We ran r2SCAN on NbO2 (P21/c) and found that its effective mass of holes at 28° to the ab-plane normal is 1.1 m_0, its effective mass of holes at 28° to the a-axis is 4.6 m_0 and its hole effective mass along the b axis is 5.5 m_0.

We ran r2SCAN+U on Ba3Fe2TiO8 (Ama2, No. 40) and found that its hole effective mass along the b axis is 2.6 m_0 and its c-axis hole mass m_h,c is 5.2 m_0.

When AgCO2N6 (P2/c, No. 13) is calculated with r2SCAN, the hole effective mass m_h* at 7° from the (100) normal is 1.5 m_0, the hole effective mass along the b axis is 3.2 m_0 and the m_h* (7° from c) is 4.2 m_0.

We ran r2SCAN+U on Sr3MgCoO6 (C2/c, No. 15) and found that its hole effective mass along the b axis is 3.4 m_0, its effective mass of holes at 20° to the a-axis is 5.0 m_0 and its effective mass of holes at 20° to the ab-plane normal is 9.2 m_0.

We ran r2SCAN+rVV10 on LiIn3As2Se2 (P-4m2, No. 115) and found that its hole effective mass in the ab plane is 0.47 m_0 and its c-axis hole mass m_h,c is 1.0 m_0.

We ran r2SCAN+U on Fe9Ga7O24 (P1, No. 1) and found that its hole effective mass at 2° from [01−1] is 2.2 m_0 and its effective mass of holes at 2° to the a-axis is 6.7 m_0.

We ran r2SCAN on Sr2(CN2)Br2 (C2/m, No. 12) and found that its effective mass of holes at 12° to the a-axis is 0.90 m_0, its hole effective mass along the b axis is 4.1 m_0 and its effective mass of holes at 12° to the ab-plane normal is 8.0 m_0.

When CoFeAlO4 (P4_1, No. 76) is calculated with r2SCAN+U, the hole effective mass in the ab plane is 4.9 m_0 and the c-axis hole mass m_h,c is 12 m_0.